Computed values

| Compound | Space group | Case | Functional | Remark | Result | measured |
|---|---|---|---|---|---|---|
| cubic TiCoBi | F-43m | - | r²SCAN | - | Fröhlich polaron constant α of conduction electrons 0.482; conduction-band polaron binding energy 18 meV; e⁻ polaron eff. mass 2.1 m_e; α<sub>h</sub> 0.344; binding energy of the hole polaron 13 meV; m<sub>pol</sub> (holes) 1.1 m_e | - |
| monoclinic Pa<sub>2</sub>H<sub>4</sub>Te<sub>3</sub> | C2/m | - | r²SCAN | - | hole effective mass m<sub>h</sub>* at 20° from the (001) normal 0.76 m_e; m<sub>h</sub>* along b 1.1 m_e; effective hole mass 15° away from the [10−1] direction 2.7 m_e | - |
| HgAsS2Br | P21/m | - | r2SCAN+rVV10 | - | electron effective mass for density of states calculations 1.5 m_e; effective conduction band density of states (300 K) 4.7e+19 per cm³; energy separation to the next conduction band 1.08 eV; hole effective mass m<sub>p</sub>* 0.30 m_e; density-of-states mass m<sub>d</sub>* for holes 2.8 m_e; valence-band effective DOS at 300 K 1.2e+20 per cm³ | - |
| rhombohedral NiMnO<sub>3</sub> | R3c | - | r²SCAN | - | cell volume per atom 9.2 Å³ per atom | - |
| Au3P2 | P-4m2 | - | MACE-MPA-0 (machine-learned potential) | doubtful: the cell is unstable against strain in DFT | elastic modulus C<sub>11</sub> 138.7 GPa; elastic modulus C<sub>12</sub> 101.1 GPa; elastic modulus C<sub>13</sub> 86.49 GPa; elastic modulus C<sub>33</sub> 122.1 GPa; elastic modulus C<sub>44</sub> -28.64 GPa | - |
| P21/c La2SiO5(10-1) on I-42d SiO2(100) | - | - | r2SCAN+rVV10 with HSE06 band edges | - | hole barrier from La<sub>2</sub>SiO<sub>5</sub> into SiO<sub>2</sub> 1.87 eV; electron barrier from SiO<sub>2</sub> into La<sub>2</sub>SiO<sub>5</sub> 0.28 eV | - |
| tetragonal Ca<sub>4</sub>SbAsO | I4mm | - | HSE06 + spin-orbit coupling | - | thermopower S (undoped, a direction, 900 K) -264 μV/K; intrinsic c-axis thermopower at 900 K -93 μV/K | - |
| CaZrRh | P4/nmm | - | r²SCAN | - | modulus of rigidity 17.1 GPa; tensile modulus 47.2 GPa; Poisson's ratio ν 0.38; ρ 5.24 g/cm3; bulk modulus −V(∂P/∂V) 62.1 GPa; elastic anisotropy (universal index) 2.2 | - |
| hexagonal Rb<sub>2</sub>GeF<sub>6</sub> | P6<sub>3</sub>mc | - | r²SCAN | - | ρ 4.06 g/cm3; energy above the lowest-energy combination of other phases -63 meV atom⁻¹; cohesive energy of the solid 4.19 eV atom⁻¹ | - |
| hexagonal ZrZnGa | P-6m2 | - | r²SCAN | - | mean Bader charge on zirconium atoms 1.34 e; mean Bader charge on zinc atoms -0.57 e; mean Bader charge on gallium atoms -0.76 e | - |
| rhombohedral Tl<sub>2</sub>Pb(TeO<sub>3</sub>)<sub>2</sub> | R-3m | - | r2SCAN+rVV10 | - | electron effective mass for density of states calculations 1.0 m_e; effective conduction band density of states (300 K) 2.6e+19 per cm³; energy separation to the next conduction band 0.40 eV; hole effective mass m<sub>p</sub>* 2.0 m_e; density-of-states mass m<sub>d</sub>* for holes 3.6 m_e; valence-band effective DOS at 300 K 1.7e+20 per cm³ | - |
| amorphous B60Si40 oxynitride with 15% N | - | - | r2SCAN+rVV10 | a learned potential made the glass | longitudinal sound speed c<sub>L</sub> 5.25 km s⁻¹; transverse elastic wave velocity 2.93 km s⁻¹ | - |
| monoclinic CsNb<sub>2</sub>PS<sub>10</sub> | Pc | - | r2SCAN+rVV10 | - | energy above the hull (EAH) 0.0 meV atom⁻¹; cohesive energy of the solid 4.36 eV atom⁻¹; ρ 3.27 g/cm3 | - |
| tetragonal PbTiO<sub>3</sub> | - | - | r²SCAN | - | thermal pressure coefficient along the a axis at 300 K 2.9 MPa/K; thermal pressure slope ∂P<sub>th</sub>/∂T along b at 300 K 2.9 MPa/K; temperature derivative of thermal pressure in the c direction at 300 K 1.2 MPa/K | - |
| monoclinic In<sub>2</sub>S<sub>3</sub> | Cm | - | r2SCAN+rVV10 | - | energy above the hull (EAH) 27 meV atom⁻¹; cohesive energy of the solid 3.65 eV atom⁻¹; ρ 4.76 g/cm3 | In2S3 (I41/amd): cohesive energy = 3.45 eV per atom (heats of formation); In2S3 (β, I41/amd): density = 4.613 g/cm³ (single crystal) |
| SiAs | - | 2D sheet | LDA | - | valence band maximum below the vacuum level 5.57 eV | - |
| monoclinic RbAu<sub>2</sub>Tl<sub>2</sub> | C2/m | - | r²SCAN | - | mean Bader charge on rubidium atoms 0.77 e; mean Bader charge on gold atoms -0.55 e; mean Bader charge on thallium atoms 0.17 e | - |
| hexagonal La<sub>2</sub>O<sub>3</sub> | P-3m1 | Si<sub>La</sub>–Si<sub>La</sub> complex | HSE06 | - | magnetic moment (q = +3) 1 Bohr magnetons; magnetic moment (q = +2) 0 Bohr magnetons; magnetic moment (q = 0) 0 Bohr magnetons | - |
| CaLaAuTe3 | Cmcm | - | r2SCAN+rVV10 | without LO-TO splitting | top zone-centre optical mode 156 cm-1 | - |
| monoclinic AuGa<sub>5</sub>Te<sub>8</sub> | C2 | - | r2SCAN + spin-orbit coupling | The undoped crystal's own electrons and holes change the coefficient by 10 μV/K or more up to 10¹⁸ per cm³ at 300 K, up to 10¹⁹ at 600 K and up to 10²⁰ at 900 K, and the second set's often at heavier doping and lower temperature too. Those values, of which some even have their sign reversed, hang on the gap, and on giving electrons and holes the same relaxation time. r2SCAN usually makes a gap too narrow. HSE06 gives these bands a gap of 0.44 eV | intrinsic S at T = 300 K (DOS scattering model) -191 μV/K; intrinsic S at T = 600 K (DOS scattering model) -136 μV/K; intrinsic S at T = 900 K (DOS scattering model) -118 μV/K | - |
| tetragonal CaLaY<sub>2</sub>Fe | P4/mmm | - | r²SCAN | - | log-log slope of magnetic moment versus volume 2.54; bulk modulus −V(∂P/∂V) 33.0 GPa | - |
| MnNiPdAu | I-4m2 | - | r²SCAN | - | net spin moment 0.00 μB/atom | - |
| Sr3Pd2Zn | Pnma | - | r²SCAN | - | nearest-neighbour bond length d(Pd–Zn) 2.55 angstrom; nearest-neighbour bond length d(Sr–Pd) 3.12 angstrom; nearest-neighbour bond length d(Sr–Zn) 3.18 angstrom | - |
| Ga2Mn2YC | P4/mmm, no. 123 | uniaxially strained by -1% along [100] | HSE06 | - | cell volume per atom 15.3 Å³ per atom | - |
| Cu2CoTeO6 | C2/c | - | r2SCAN+U | - | ρ 6.07 g/cm3 | - |
| PbSi3CGe3 | Pmm2 | +3.6% biaxial strain in the (100) plane, other dimensions held | r²SCAN | - | lowest optical-branch frequency at the BZ center (negative for an imaginary mode) 77.47 cm-1 | - |
| tetragonal Hf<sub>5</sub>Mn<sub>4</sub>Cu | P4/mmm | - | r²SCAN | - | resistivity–mean free path product along the worst axis 46.3 ×10⁻¹⁶ Ω m² | - |
| (0 0 1)-oriented triclinic MnIr<sub>2</sub>Ni<sub>6</sub> surface | P-1 | 10.8 Å film | PBEsol | not the ground state | DOS within ~0.2 eV of E<sub>F</sub> 1.682 states/eV per atom; spin polarization near the Fermi level -4.41 %; largest local magnetic moment (spin contribution) 2.521 Bohr magnetons | - |
| monoclinic Mg<sub>5</sub>MnSe<sub>6</sub> | C2/m | - | r²SCAN | - | maximum sphere-projected spin moment 4.45 Bohr magnetons | - |
| NbCoIrAl | F-43m | - | r²SCAN | - | niobium 4d density of states at the Fermi energy per eV per niobium atom 0.10; cobalt 3d density of states at the Fermi energy per eV per cobalt atom 0.048; iridium 5d density of states at the Fermi energy per eV per iridium atom 0.022; aluminum 3p density of states at the Fermi energy per eV per aluminum atom 0.019 | - |
| Ag3TcBr2F6 | C2/m | - | r²SCAN | - | resistivity–mean free path product along the worst axis 128 ×10⁻¹⁶ Ω m²; spin polarisation of the current 99 % | - |
| orthorhombic BiFeO<sub>3</sub> | - | neutral Vac<sub>O</sub> defect, site 8d at 0.2 0.55 0.69, O-rich | r2SCAN+U | Another defect let the crystal relax to a form that is 4 meV per atom lower, so the crystal is unstable at 0 K | change in total magnetization 0.0 Bohr magnetons | - |